At the r²SCAN+rVV10 level, TlCdCl3 in Pnma shows a CV at 50 K of 59.0 J/(mol K), a CV at 100 K of 95.0 J/(mol K), a CV at 200 K of 115.5 J/(mol K), a CV at 298 K of 120.5 J/(mol K), a CV at 600 K of 123.5 J/(mol K) and a CV at 1000 K of 124.5 J/(mol K).
According to DFT (r2SCAN), Cu9Al4:Ga (4 Ga_Al per 16 Al sites) has a volume change relative to the constituent elements of -5.37 %, a formation enthalpy ΔHf of -0.202 eV/atom and an energy with respect to the most stable combination of other phases of -0.000053 eV/atom.
At the DFT (r2SCAN) level, Fe2As3 in R-3c shows an energy above the ground-state hull of 110 meV atom⁻¹, an E_coh of 3.60 eV atom⁻¹, a DOS at EF of 0.13 per eV per atom, a γ_band of 1.55 mJ/(mol K²) and a density ρ of 7.03 g/cm3.
At the DFT (r2SCAN) level, SnBa4Ge in C2/c shows an energy above the ground-state hull of 82 meV atom⁻¹, an E_coh of 3.17 eV atom⁻¹, a DOS at EF of 0.35 per eV per atom, a γ_band of 5.04 mJ/(mol K²), a density ρ of 4.55 g/cm3 and a SOC-corrected formation energy of -0.624 eV atom⁻¹.
According to r²SCAN+U, V2O3 in P-1 has a CV at 50 K of 6.5 J/(mol K), a CV at 100 K of 28.5 J/(mol K), a CV at 200 K of 70.5 J/(mol K), a CV at 298 K of 93.0 J/(mol K), a CV at 600 K of 115.0 J/(mol K) and a CV at 1000 K of 121.0 J/(mol K). In the lab, V2O3 (R-3c) shows a heat capacity of 104.95 J/(mol K) (298.15 K).
According to PBEsol+DMFT, NiNa2S2 in Ibam (remark: not the ground state) has a coefficient of the T-linear term in the electronic heat capacity of 16.075 mJ/(mol K²).
According to DFT (r2SCAN), AlInMgO4 in P4_122 has a vibrational entropy at 50 K of 4.2 J/(mol K), a vibrational entropy at 100 K of 19.6 J/(mol K), a vibrational entropy at 200 K of 63.0 J/(mol K), a vibrational entropy at 298 K of 107.1 J/(mol K), a vibrational entropy at 600 K of 208.6 J/(mol K) and a vibrational entropy at 1000 K of 292.6 J/(mol K).
According to r²SCAN+rVV10, NdTeCl in P4/nmm has a CV at 50 K of 30.0 J/(mol K), a CV at 100 K of 55.2 J/(mol K), a CV at 200 K of 68.7 J/(mol K), a CV at 298 K of 72.0 J/(mol K), a CV at 600 K of 74.1 J/(mol K) and a CV at 1000 K of 74.7 J/(mol K).
At the r²SCAN, quasi-harmonic to first order, at constant pressure, with the electrons' part, if any level, BeSiN2 in P-4m2 shows a r2SCAN-calculated heat capacity Cp at 300 K of 50.4 J/(mol K).
At the r²SCAN, harmonic level, TiZr4N5 in I4/m shows an upper bound over lower bound of the lowest forbidden phonon frequency range (DFT-r2SCAN, 1 if there is none) of 1.53, a zero-point energy (r2SCAN) of 62.3 meV atom⁻¹ and a r2SCAN vibrational entropy at 298 K of 192 J/(mol K).
At the r²SCAN+U level, MnBO3 in C2/c shows a vibrational entropy at 50 K of 1.5 J/(mol K), a vibrational entropy at 100 K of 11.0 J/(mol K), a vibrational entropy at 200 K of 38.5 J/(mol K), a vibrational entropy at 298 K of 65.0 J/(mol K), a vibrational entropy at 600 K of 129.5 J/(mol K) and a vibrational entropy at 1000 K of 186.5 J/(mol K).
At the DFT (r2SCAN) level, Nb4Zr9O3 in P6_3/mmc shows an energy above the ground-state hull of 0.0 meV atom⁻¹, an E_coh of 6.48 eV atom⁻¹, a DOS at EF of 0.58 per eV per atom, a γ_band of 22.1 mJ/(mol K²) and a density ρ of 7.18 g/cm3.
At the DFT (r2SCAN) level, Zn5Cu5Ni2 in C2/m shows an energy above the ground-state hull of 35 meV atom⁻¹, an E_coh of 3.12 eV atom⁻¹, a DOS at EF of 0.39 per eV per atom, a γ_band of 10.9 mJ/(mol K²) and a density ρ of 8.77 g/cm3.
At the DFT (r2SCAN) level, Pt4PdCa5 in P4/mmm shows an energy above the ground-state hull of 41 meV atom⁻¹, an E_coh of 4.60 eV atom⁻¹, a DOS at EF of 0.19 per eV per atom, a γ_band of 4.5 mJ/(mol K²), a density ρ of 8.62 g/cm3 and a SOC-corrected formation energy of -0.820 eV atom⁻¹.
At the DFT (r2SCAN) level, Ni3Ge in I4/mmm shows an energy above the ground-state hull of 44 meV atom⁻¹, an E_coh of 4.66 eV atom⁻¹, a DOS at EF of 0.54 per eV per atom, a γ_band of 5.04 mJ/(mol K²) and a density ρ of 9.35 g/cm3.
At the DFT (r2SCAN) level, NbO5P in Pna2_1 shows a vibrational entropy at 50 K of 9.1 J/(mol K), a vibrational entropy at 100 K of 30.1 J/(mol K), a vibrational entropy at 200 K of 77.7 J/(mol K), a vibrational entropy at 298 K of 119.0 J/(mol K), a vibrational entropy at 600 K of 213.5 J/(mol K) and a vibrational entropy at 1000 K of 295.4 J/(mol K).
At the r²SCAN+rVV10 level, MnGeSe3 in P2_1/m shows an energy above the ground-state hull of 63 meV atom⁻¹, an E_coh of 3.62 eV atom⁻¹, a DOS at EF of 0.41 per eV per atom, a γ_band of 4.80 mJ/(mol K²) and a density ρ of 5.56 g/cm3.
According to DFT (r2SCAN), HfRh5Zn4 in P4/mmm has an energy above the ground-state hull of 63 meV atom⁻¹, an E_coh of 4.54 eV atom⁻¹, a DOS at EF of 0.37 per eV per atom, a γ_band of 8.6 mJ/(mol K²), a density ρ of 11.24 g/cm3 and a SOC-corrected formation energy of -0.594 eV atom⁻¹.
According to DFT (r2SCAN), InY4Si in P2_1/m has an energy above the ground-state hull of 61 meV atom⁻¹, an E_coh of 4.46 eV atom⁻¹, a DOS at EF of 0.60 per eV per atom, a γ_band of 8.46 mJ/(mol K²) and a density ρ of 5.04 g/cm3.
According to DFT (r2SCAN), PtPd2Ca in R-3m has an energy above the ground-state hull of 57 meV atom⁻¹, an E_coh of 4.62 eV atom⁻¹, a DOS at EF of 0.71 per eV per atom, a γ_band of 6.72 mJ/(mol K²), a density ρ of 10.17 g/cm3 and a SOC-corrected formation energy of -0.612 eV atom⁻¹.
According to DFT (r2SCAN), In2Pd3Mn in Cmmm has an energy above the ground-state hull of 14 meV atom⁻¹, an E_coh of 3.94 eV atom⁻¹, a DOS at EF of 0.31 per eV per atom, a γ_band of 4.44 mJ/(mol K²) and a density ρ of 10.04 g/cm3.
At the PET-OMAD-S (machine-learned potential) level, Y4SbAs3 in Pm-3m shows a mean linear thermal expansivity at 300 K of 11.03 ×10⁻⁶ K⁻¹, a macroscopic Grüneisen parameter at 300 K of 1.442, a CP(T = 300 K) of 194.08 J/(mol K) and an entropy at 298.15 K of 289.60 J/(mol K).
According to DFT (r2SCAN), Sc2CuN in Cmcm has an energy above the ground-state hull of 94 meV atom⁻¹, an E_coh of 5.31 eV atom⁻¹, a DOS at EF of 0.57 per eV per atom, a γ_band of 5.36 mJ/(mol K²) and a density ρ of 4.84 g/cm3.
According to DFT (r2SCAN), PtRhSb in F-43m has an energy above the ground-state hull of 68 meV atom⁻¹, an E_coh of 4.86 eV atom⁻¹, a DOS at EF of 0.83 per eV per atom, a γ_band of 5.85 mJ/(mol K²), a density ρ of 12.46 g/cm3 and a SOC-corrected formation energy of -0.270 eV atom⁻¹.
According to PBEsol+DMFT, CuGd2O4 in I4/mmm (-2.4% uniaxial deformation along [100], cell otherwise fixed) has a coefficient of the T-linear term in the electronic heat capacity of 3.346 mJ/(mol K²).
According to PET-MAD, harmonic, on a structure that the potential relaxed and DFT didn't, AgLaMgSe3 in Pnma has an upper-to-lower edge frequency ratio of the lowest phonon band gap (machine-learning potential, 1 if no gap) of 1, a zero-point energy from a machine-learned potential of 23.1 meV atom⁻¹ and a MLIP vibrational entropy S_vib at 298 K of 248.4 J/(mol K).
At the DFT (r2SCAN) level, Ni3La7 in P6_3mc shows a CV at 50 K of 163 J/(mol K), a CV at 100 K of 221 J/(mol K), a CV at 200 K of 242 J/(mol K), a CV at 298 K of 246 J/(mol K), a CV at 600 K of 249 J/(mol K) and a CV at 1000 K of 249 J/(mol K).
At the DFT (r2SCAN) level, Sn9CaSr2 in P4/mmm shows an energy above the ground-state hull of 77 meV atom⁻¹, an E_coh of 3.28 eV atom⁻¹, a DOS at EF of 0.22 per eV per atom, a γ_band of 6.2 mJ/(mol K²), a density ρ of 6.38 g/cm3 and a SOC-corrected formation energy of -0.362 eV atom⁻¹.
According to DFT (r2SCAN), Pt6Rh5Nb in Immm has an energy above the ground-state hull of 50 meV atom⁻¹, an E_coh of 5.90 eV atom⁻¹, a DOS at EF of 1.23 per eV per atom, a γ_band of 34.8 mJ/(mol K²), a density ρ of 16.66 g/cm3 and a SOC-corrected formation energy of -0.253 eV atom⁻¹.
At the DFT (r2SCAN) level, YMg2Pd4In in R-3m shows an energy above the ground-state hull of 58 meV atom⁻¹, an E_coh of 4.03 eV atom⁻¹, a DOS at EF of 0.38 per eV per atom, a γ_band of 7.20 mJ/(mol K²) and a density ρ of 7.95 g/cm3.
At the PBEsol+DMFT level, ZnRuY2C in P4/mmm ((100) biaxial strain, ε = -2%) shows a coefficient of the T-linear term in the electronic heat capacity of 3.310 mJ/(mol K²).
According to DFT (r2SCAN), a-Cu58P14Si28 (remark: a learned potential made the glass) has an electronic density of states at the Fermi energy of 0.26 per eV per atom and a bare electronic specific heat coefficient of 0.73 ×10⁻⁴ k_B/K per atom.